Calculated properties

high-pressure delta-V₂O₅ | r2SCAN meta-GGA | average energy of the polar longitudinal-optic modes 82 meV
AuCu3-type GdSn₃ | r2SCAN meta-GGA | E_f -0.42 eV atom⁻¹; vs measured: formation enthalpy -49.65 kcal/mol (AuCu3 type)
Sc2Rh5AlB2 (P4/mbm), holes | r2SCAN+SOC (remark: The undoped crystal's own electrons and holes change the coefficient by 10 μV/K or more up to 10²¹ per cm³ at 300 K, up to 10²¹ at 600 K and up to 10²¹ at 900 K, and the second set's often at heavier doping and lower temperature too. Those values hang on the overlap, and on giving electrons and holes the same relaxation time. r2SCAN can close a real gap. HSE06 gives these bands no gap) | Seebeck coefficient α for a doping density of 1e+18/cm³ at 900 K 28 uV/K | Seebeck coefficient α for a doping density of 1e+19/cm³ at 900 K 28 uV/K | Seebeck coefficient α for a doping density of 1e+20/cm³ at 900 K 29 uV/K | Seebeck coefficient α for a doping density of 1e+21/cm³ at 900 K 31 uV/K
Cs₂GeTe₃O₁₂ (202̄5) surface (R3̄m, rhombohedral) | r2SCAN meta-GGA (remark: may be polar) | surface energy 1.18 J/m2
FrGdMo₂O₈ (P2/c, monoclinic) | HSE06 hybrid DFT | calculated energy band gap 5.07 eV
TiMnSi (P-62m), double counting: fixed, bands: pbesol, kelvin: 600 | PBEsol+DMFT at 600 K with a fixed double counting, paramagnetic | calculated paramagnetic-phase band gap from dynamical mean-field theory 0.0 eV | effective mass enhancement from dynamical mean-field theory 2.50 | linear specific-heat coefficient γ (DMFT, per f.u.) 18.0 mJ/(mol K²) | DMFT local moment m_loc on long timescales 1.38 μ_B | DMFT local moment μ_loc (instantaneous) 2.39 μ_B
GaAl2As3 (Cc) | r2SCAN meta-GGA | static dielectric constant κ 11.2
Sr₂Pd₄P₃ (I4̄m2, tetragonal) | r2SCAN meta-GGA | spectral position of the reflectivity minimum 460 nm | reflectivity at the dip wavelength 35 %
Ga₂TeS₄ (I4/m, tetragonal), Br_{S} | r2SCAN+rVV10 with HSE06 band edges (remark: further charges may be stable) | (0/+1) charge transition level above the VBM 1.54 eV | (0/+1) charge transition level below the CBM 1.05 eV | (−1/0) charge transition level above the VBM 1.56 eV | (−1/0) charge transition level below the CBM 1.03 eV
Sr2FeZrO6 (Fm-3m) | r2SCAN+U | magnetization M 0.00 Bohr magnetons per atom
Zn₃TeSe₂ (Cc, monoclinic), mobile electrons | r2SCAN+SOC | Seebeck coefficient α for a doping density of 1e+18/cm³ at 600 K -318 uV/K | Seebeck coefficient α for a doping density of 1e+19/cm³ at 600 K -142 uV/K | Seebeck coefficient α for a doping density of 1e+20/cm³ at 600 K -44 uV/K
CoSc₂TiO₆ (R3, rhombohedral) | r2SCAN+U | average Bader charge of Co 1.40 e | average Bader charge of Sc 2.11 e | average Bader charge of Ti 2.35 e | average Bader charge of O -1.33 e
ZrCoPt₂ (I4/mmm, tetragonal) | r2SCAN meta-GGA | saturation magnetization 0.33 T | spin polarization P at the Fermi energy -10 %
Ba₂Mn₂F₁₁ (P3₂, trigonal) | r2SCAN+U | energy lowering from the most stable collinear to a spiral spin structure 0.0 meV per magnetic atom | proportion of the spin-twist energy penalty cancelled by competing interactions 0.00 % | deviation from collinearity of the nearest mutually rotated spins in the spin spiral 0.00 degrees | twist rate of the spin spiral 0 ° per nm
Ni₃AlSn₂ (P4/mmm, tetragonal), at 2.5 GPa | r2SCAN meta-GGA | electronic density of states near the Fermi level (within about 0.2 eV) 0.304 states/eV per atom
La₃Au₄In₇ (C2/m, monoclinic) | r2SCAN meta-GGA | cell volume per atom 24.4 Å³ per atom